Q: What does LDA give for K2Li2TeS [Imma]?
A: The arithmetic mean of the Voigt and Reuss shear moduli is 15.06 GPa, the polycrystalline Young's modulus (Hill) is 38.04 GPa, the ω_max(Γ) of the simulation cell is 394.0 cm^-1, the KLiTe–KLiS mixing energy (P4/nmm endmembers as reference) is 31.21 meV per atom, the νH is 0.263 and the longitudinal acoustic velocity (polycrystalline average) is 4.013 km/s.

Q: What does r²SCAN+rVV10 give for MgAlSbTe [Pmn21]?
A: The ΔEf is -0.6 eV per atom.